Calculated properties

formula & space group & functional & phonon energy below which half of the resistivity at 77 K lies [meV] \\
\hline
monoclinic Y₅Ru₂ & C2/c, No. 15 & r²SCAN & 10 \\